{"compound": "Mg3In11", "space_group": "Immm", "method": "DFT (r2SCAN)", "ΔE_hull [meV per atom]": 64, "cohesive energy per atom [eV per atom]": 2.26, "density of states at the Fermi level [per eV per atom]": 0.39, "Sommerfeld parameter γ from the bare DOS at E_F [mJ/(mol K²)]": 13.0, "calculated density [g/cm³]": 6.13}
{"compound": "NpNTe", "space_group": "P4/nmm", "method": "r²SCAN+rVV10", "ΔE_hull [meV per atom]": 30, "cohesive energy per atom [eV per atom]": 5.42, "density of states at the Fermi level [per eV per atom]": 0.61, "Sommerfeld parameter γ from the bare DOS at E_F [mJ/(mol K²)]": 4.32, "calculated density [g/cm³]": 10.73, "heat of formation with spin-orbit effects included [eV per atom]": -1.372}
{"compound": "VWAs2", "space_group": "Pmc21", "method": "PBEsol+DMFT", "Sommerfeld coefficient [mJ/(mol K²)]": 7.968}
{"compound": "BaPdAl9", "space_group": "P63/mmc", "method": "DFT (r2SCAN)", "ΔE_hull [meV per atom]": 7, "cohesive energy per atom [eV per atom]": 3.80, "density of states at the Fermi level [per eV per atom]": 0.28, "Sommerfeld parameter γ from the bare DOS at E_F [mJ/(mol K²)]": 7.3, "calculated density [g/cm³]": 3.83}
{"compound": "V8N", "space_group": "P42/mnm", "method": "PBEsol+DMFT", "Sommerfeld coefficient [mJ/(mol K²)]": 28.494}
{"compound": "ScHf2Fe3", "space_group": "P4/mmm", "method": "DFT (r2SCAN)", "ΔE_hull [meV per atom]": 156, "cohesive energy per atom [eV per atom]": 5.16, "density of states at the Fermi level [per eV per atom]": 0.34, "Sommerfeld parameter γ from the bare DOS at E_F [mJ/(mol K²)]": 4.86, "calculated density [g/cm³]": 10.45, "heat of formation with spin-orbit effects included [eV per atom]": -0.047}
{"compound": "Y6Zn5Si", "space_group": "Cmmm", "method": "DFT (r2SCAN)", "ΔE_hull [meV per atom]": 42, "cohesive energy per atom [eV per atom]": 3.51, "density of states at the Fermi level [per eV per atom]": 0.80, "Sommerfeld parameter γ from the bare DOS at E_F [mJ/(mol K²)]": 22.6, "calculated density [g/cm³]": 5.49}
{"compound": "Ce2CmO6", "space_group": "P-3m1", "method": "DFT (r2SCAN)", "ΔE_hull [meV per atom]": 6, "cohesive energy per atom [eV per atom]": 6.68, "density of states at the Fermi level [per eV per atom]": 0.19, "Sommerfeld parameter γ from the bare DOS at E_F [×10⁻⁴ k_B/K per atom]": 0.53, "calculated density [g/cm³]": 8.63, "net magnetic moment [μB per formula unit]": 6}
{"compound": "CuPtSe4", "space_group": "C2/m", "method": "r²SCAN+rVV10", "ΔE_hull [meV per atom]": 63, "cohesive energy per atom [eV per atom]": 3.74, "density of states at the Fermi level [per eV per atom]": 0.42, "Sommerfeld parameter γ from the bare DOS at E_F [mJ/(mol K²)]": 5.94, "calculated density [g/cm³]": 8.24, "heat of formation with spin-orbit effects included [eV per atom]": -0.228}
{"compound": "perovskite strontium hafnium sulfide (SrHfS3)", "space_group": "Pnma", "method": "DFT (r2SCAN)", "molar heat capacity at constant volume at 50 K [J/(mol K)]": 36.5, "molar heat capacity at constant volume at 100 K [J/(mol K)]": 75.5, "molar heat capacity at constant volume at 200 K [J/(mol K)]": 106.5, "molar heat capacity at constant volume at 298 K [J/(mol K)]": 115.5, "molar heat capacity at constant volume at 600 K [J/(mol K)]": 122.5, "molar heat capacity at constant volume at 1000 K [J/(mol K)]": 124.0}
{"compound": "TaPd5Zn4", "space_group": "P4/mmm", "method": "DFT (r2SCAN)", "ΔE_hull [meV per atom]": 18, "cohesive energy per atom [eV per atom]": 3.97, "density of states at the Fermi level [per eV per atom]": 0.34, "Sommerfeld parameter γ from the bare DOS at E_F [mJ/(mol K²)]": 8.0, "calculated density [g/cm³]": 11.28, "heat of formation with spin-orbit effects included [eV per atom]": -0.531}
{"compound": "Ag3Te2Se", "space_group": "Immm", "method": "DFT (r2SCAN)", "ΔE_hull [meV per atom]": 63, "cohesive energy per atom [eV per atom]": 2.64, "density of states at the Fermi level [per eV per atom]": 0.54, "Sommerfeld parameter γ from the bare DOS at E_F [mJ/(mol K²)]": 7.68, "calculated density [g/cm³]": 7.81, "heat of formation with spin-orbit effects included [eV per atom]": -0.031}
{"compound": "La6RuPd2", "space_group": "P21/c", "method": "DFT (r2SCAN)", "ΔE_hull [meV per atom]": 36, "cohesive energy per atom [eV per atom]": 4.71, "density of states at the Fermi level [per eV per atom]": 1.01, "Sommerfeld parameter γ from the bare DOS at E_F [mJ/(mol K²)]": 21.33, "calculated density [g/cm³]": 6.77}
{"compound": "HfTi2Pd4As4", "space_group": "Pm", "method": "DFT (r2SCAN)", "ΔE_hull [meV per atom]": 35, "cohesive energy per atom [eV per atom]": 4.73, "density of states at the Fermi level [per eV per atom]": 0.16, "Sommerfeld parameter γ from the bare DOS at E_F [mJ/(mol K²)]": 4.3, "calculated density [g/cm³]": 8.78, "heat of formation with spin-orbit effects included [eV per atom]": -0.764}
{"compound": "Mg2Ag9In", "space_group": "P4/mmm", "method": "DFT (r2SCAN)", "ΔE_hull [meV per atom]": 5, "cohesive energy per atom [eV per atom]": 2.74, "density of states at the Fermi level [per eV per atom]": 0.24, "Sommerfeld parameter γ from the bare DOS at E_F [mJ/(mol K²)]": 6.7, "calculated density [g/cm³]": 8.83}
{"compound": "Ti2CuSn", "space_group": "I4/mmm", "method": "PET-OMat, harmonic, on a structure that the potential relaxed and DFT didn't", "MLIP ratio of the top to the bottom of the first phonon gap (1 if gapless)": 1, "zero-point energy from a machine-learned potential [meV per atom]": 30.3, "MLIP vibrational entropy S_vib at 298 K [J/(mol K)]": 134.4}
{"compound": "Ca4Ta6O19", "space_group": "I23", "method": "DFT (r2SCAN)", "molar heat capacity at constant volume at 50 K [J/(mol K)]": 110, "molar heat capacity at constant volume at 100 K [J/(mol K)]": 246, "molar heat capacity at constant volume at 200 K [J/(mol K)]": 444, "molar heat capacity at constant volume at 298 K [J/(mol K)]": 554, "molar heat capacity at constant volume at 600 K [J/(mol K)]": 670, "molar heat capacity at constant volume at 1000 K [J/(mol K)]": 702}
{"compound": "Y2Fe3B6", "space_group": "Cmmm", "method": "DFT (r2SCAN)", "ΔE_hull [meV per atom]": 29, "cohesive energy per atom [eV per atom]": 5.87, "density of states at the Fermi level [per eV per atom]": 0.30, "Sommerfeld parameter γ from the bare DOS at E_F [mJ/(mol K²)]": 7.8, "calculated density [g/cm³]": 5.74}
{"compound": "VMoNbS6", "space_group": "Cm", "system": "+1% biaxial strain in the (001) plane", "method": "PBEsol+DMFT", "Sommerfeld coefficient [mJ/(mol K²)]": 11.106}
{"compound": "RuCu3Zn4", "space_group": "P4/mmm", "method": "DFT (r2SCAN)", "ΔE_hull [meV per atom]": 34, "cohesive energy per atom [eV per atom]": 3.07, "density of states at the Fermi level [per eV per atom]": 0.36, "Sommerfeld parameter γ from the bare DOS at E_F [mJ/(mol K²)]": 6.88, "calculated density [g/cm³]": 9.05}
{"compound": "RhPd12Cu3", "space_group": "P4/mmm", "method": "DFT (r2SCAN)", "ΔE_hull [meV per atom]": 21, "cohesive energy per atom [eV per atom]": 4.17, "density of states at the Fermi level [per eV per atom]": 1.04, "Sommerfeld parameter γ from the bare DOS at E_F [mJ/(mol K²)]": 39.2, "calculated density [g/cm³]": 11.4}
{"compound": "ScRuAl", "space_group": "I4mm", "method": "DFT (r2SCAN)", "ΔE_hull [meV per atom]": 3, "cohesive energy per atom [eV per atom]": 5.33, "density of states at the Fermi level [per eV per atom]": 0.05, "Sommerfeld parameter γ from the bare DOS at E_F [mJ/(mol K²)]": 0.33, "calculated density [g/cm³]": 5.85}
{"compound": "Cr2HfS4", "space_group": "C2/m", "method": "DFT (r2SCAN)", "molar heat capacity at constant volume at 50 K [J/(mol K)]": 32.9, "molar heat capacity at constant volume at 100 K [J/(mol K)]": 88.2, "molar heat capacity at constant volume at 200 K [J/(mol K)]": 142.1, "molar heat capacity at constant volume at 298 K [J/(mol K)]": 158.2, "molar heat capacity at constant volume at 600 K [J/(mol K)]": 170.1, "molar heat capacity at constant volume at 1000 K [J/(mol K)]": 172.9}
{"compound": "Hf6Sb2As", "space_group": "P-62m", "method": "DFT (r2SCAN)", "ΔE_hull [meV per atom]": 28, "cohesive energy per atom [eV per atom]": 5.75, "density of states at the Fermi level [per eV per atom]": 0.75, "Sommerfeld parameter γ from the bare DOS at E_F [mJ/(mol K²)]": 15.84, "calculated density [g/cm³]": 12.29, "heat of formation with spin-orbit effects included [eV per atom]": -0.629}